formula & space group & case & experimental value & functional & remark & result \\
\hline
Ca$_{4}$NiO$_{6}$ & R$\bar{3}$c & - & - & r2SCAN+U & - & modulus of elasticity in shear 72.1 GPa; Young's modulus 181 GPa; Poisson's ratio 0.26; mass density 3.96 g/cm^3; bulk modulus B 125 GPa; A^U 0.15 \\
BiClMnS$_{2}$ & Pnma & (0 0 1)-oriented surface, terminated by Bi over SCl & - & DFT-r2SCAN & - & calculated surface bandgap E$_{g}$ 0.98 eV \\
Ba$_{2}$N$_{3}$W & P$\bar{1}$ & at 300 K & - & DFT-r2SCAN & - & median mean free path of heat carriers 27 nm; median group speed of heat-conducting phonon modes 2.0 km s⁻¹; median lifetime of the phonons responsible for heat conduction 11 ps \\
Ga2Al4O8(O2) & Pnnm & - & - & DFT-r2SCAN & - & mass density 3.52 g/cm^3 \\
Ni$_{5}$Rh$_{4}$Zn & C2/m & - & - & DFT-r2SCAN & - & density of states at the Fermi level 1.03 per eV per atom \\
wurtzite TeZn & P6$_{3}$mc & (11$\bar{2}$0)-oriented surface & TeZn (F-43m): surface ionisation energy 5.79 eV & DFT-r2SCAN & - & surface ionization energy 5.44 eV \\
CaMgO$_{2}$ & Pmmn & - & - & DFT-r2SCAN & - & magnitude of the Mg quadrupole coupling constant 7.53 MHz; Mg NQR frequency ν$_{NQR}$ (highest line) 2.17 MHz \\
amorphous O$_{0.6667}$Ti$_{0.3333}$ & - & F dopant on an O site, mean over sites, Fermi level at the valence band's top, against F2 molecules and O2 molecules & - & DFT-HSE06 & this method failed its lab check; a learned potential made the glass; the carrier often lies away from the defect & formation energy for q = -1 3.10 eV \\
Br$_{6}$NaNiRb$_{2}$ & R$\bar{3}$m & - & - & r2SCAN+U+rVV10 & - & density of states at the Fermi level 0.53 per eV per atom \\
CuPt-ordered AsIn$_{2}$P & - & - & - & r2SCAN+rVV10 with HSE06 band edges & - & p-type Fermi-level pinning energy relative to the valence band maximum -0.50 eV; n-type doping limit below the CBM -0.96 eV \\
V2AlO & P63/mmc & - & - & DFT-r2SCAN & - & basal-plane resistivity due to electron-phonon scattering at room temperature 41.17 μΩ·cm; c-axis resistivity due to electron-phonon scattering at room temperature 448.5 μΩ·cm; λ$_{e}$-ph 0.248; electronic mean free path at room temperature 3.054 nm \\
SrCaCuAl & R3m & - & - & r2SCAN+rVV10 & - & second-order elastic constant C$_{11}$ 47.3 GPa; second-order elastic constant C$_{12}$ 21.9 GPa; second-order elastic constant C$_{13}$ 17.1 GPa; second-order elastic constant C$_{33}$ 24.4 GPa; second-order elastic constant C$_{44}$ 7.0 GPa; second-order elastic constant C$_{14}$ 4.4 GPa \\
Cu$_{2}$O$_{2}$Sr & I4$_{1}$/amd & - & band gap 3.2 eV (p-type) & B3LYP & - & calculated E$_{g}$^dir 3.74 eV \\
C14H8S4 & P2/c & - & - & r2SCAN+rVV10 & - & n(C 2p) per atom summed over filled states 3.1; n(H 1s) per atom summed over filled states 0.7; occupied H 1s band centre relative to the VBM -6.69 eV; n(S 3p) per atom summed over filled states 4.0; occupied S 3p band centre relative to the VBM -4.15 eV \\
Pd(111) [Fm$\bar{3}$m] on top of Y$_{3}$GaO$_{6}$(110) [Cmc2$_{1}$] & - & - & - & r2SCAN+rVV10 & - & shortest nearest-neighbor distance across the interface 2.14 angstrom; interface dipole 1.69 eV \\
Al$_{2}$Sc & P6/mmm & - & Al2Sc (Fd-3m): formation enthalpy -141.6 kJ/mol (reaction calorimetry) & DFT-PBEsol & - & formation energy -0.47 eV atom⁻¹ \\
Hf2AuAl3 & R-3m & - & - & DFT-r2SCAN & - & magnetic moment at the Hf site 0.21 Bohr magnetons \\
PdSi$_{2}$ & I4/mcm & on the lattice of CoSi2 & - & SevenNet-0 (machine-learned potential) & - & lowest zone-centre optic mode frequency (negative when imaginary) 70.56 cm-1 \\
O$_{7}$Sr$_{3}$Zr$_{2}$ & I4/mmm & positive charge carriers (holes) & - & HSE06 with spin–orbit coupling & - & largest ratio of power factor to scattering time at room temperature 8.6 ×10¹⁰ W/(m K² s); largest ratio of power factor to scattering time at 600 K 25 ×10¹⁰ W/(m K² s); largest ratio of power factor to scattering time at 900 K 36 ×10¹⁰ W/(m K² s) \\
elpasolite K2NaScF6 & Fm-3m & - & - & r2SCAN with spin–orbit coupling & - & spin splitting ΔE$_{VB}$ 0.00 meV; spin-splitting parameter α of the valence band 0.00 eV Å; energy separation of the spin-split conduction bands 0.00 meV; conduction-band spin-splitting coefficient α 0.00 eV Å \\
HP1-S$_{2}$Si & - & at 8 GPa & - & HSE06+D3 & - & lowest zone-centre optic mode frequency (negative when imaginary) 102.9 cm-1 \\
Ni$_{4}$Zn$_{8}$Zr & I4/mmm & - & - & DFT-r2SCAN & - & V$_{zz}$ at the Zr nucleus 6.37 ×10²¹ V/m²; asymmetry parameter of the electric field gradient at Zr 0.00; magnitude of the Zr quadrupole coupling constant 27.1 MHz; Zr NQR frequency ν$_{NQR}$ (highest line) 8.14 MHz; V$_{zz}$ at the Ni nucleus -1.87 ×10²¹ V/m²; asymmetry parameter of the electric field gradient at Ni 0.63 \\
Cs4Bi2O5 & Cm & - & - & r2SCAN+rVV10 & - & energy above the ground-state hull 28 meV/atom; E$_{coh}$ per atom 3.54 eV atom⁻¹; mass density 5.74 g/cm^3; spin-orbit-corrected formation energy per atom -1.450 eV atom⁻¹ \\
Li5TaO5 & C2/m & interstitial Ta, in the growth that favours it most & - & r2SCAN with HSE06 band edges & further charges may be stable & formation energy at the VBM for charge state +4 -10.71 eV; formation energy at the VBM for charge state +3 -7.20 eV; formation energy at the VBM for charge state +2 -2.95 eV \\